crystal; space group; case; functional; remark; result
double perovskite barium manganese tungstate; -; -; r²SCAN+U; -; theoretical smallest direct gap 2.43 eV
lanarkite-type Pb2O(SeO4); -; -; DFT (r2SCAN); -; "√⟨u_a²⟩ of O at 298 K 0.142 Å; rms displacement of O along the b axis at 298 K 0.177 Å; O c-axis RMS displacement at 298 K 0.166 Å"
Ca3Pt4Ge4; Immm; -; DFT (r2SCAN); -; "Im ε_inter at ħω = 0.5 eV 53; Im ε_inter at ħω = 0.75 eV 57; Im ε_inter at ħω = 1 eV 27; Im ε_inter at ħω = 1.25 eV 23; Im ε_inter at ħω = 1.5 eV 18; Im ε_inter at ħω = 2 eV 11"
LiYbSb; Pnma; holes; r²SCAN + SOC; "The undoped crystal's own electrons and holes change the coefficient by 10 μV/K or more up to 10²¹ per cm³ at 300 K, up to 10²¹ at 600 K and up to 10²¹ at 900 K, and the second set's often at heavier doping and lower temperature too. Those values, of which some even have their sign reversed, hang on the overlap, and on giving electrons and holes the same relaxation time. r2SCAN can close a real gap; The holes are so heavy that they may hop rather than move in bands, which the calculation assumes"; "Seebeck coefficient at 600 K and a carrier concentration of 1e+18 cm⁻³ -78 μV K⁻¹; Seebeck coefficient at 600 K and a carrier concentration of 1e+19 cm⁻³ -78 μV K⁻¹; Seebeck coefficient at 600 K and a carrier concentration of 1e+20 cm⁻³ -79 μV K⁻¹; Seebeck coefficient at 600 K and a carrier concentration of 1e+21 cm⁻³ -86 μV K⁻¹"